MACE-MPA-0 (machine-learned potential) run on Al2CuNiIr2 (space group P4mm, #99), ε_[110] = -3.6%, uniaxial finished: volume = 12.8 Å³ per atom
MS0 run on GaCuPtIr (space group F-43m, #216) finished: calculated band gap = 0.00 eV
DFT (r2SCAN) run on Sc5Ge3 (space group P63/mcm) finished: mean Bader basin volume (Sc) = 13.2 Å³, mean Bader basin volume (Ge) = 31.0 Å³
DFT (r2SCAN) run on tetragonal SrTiO3 (space group I4/mcm) finished: electron density of states mass = 2.3 m_e, effective density of conduction states at 300 K = 8.8e+19 per cm³, distance to the next conduction band = 0.00 eV, hole mass = 1.8 m_e, hole density of states mass = 5.4 m_e, effective density of valence states at 300 K = 3.1e+20 per cm³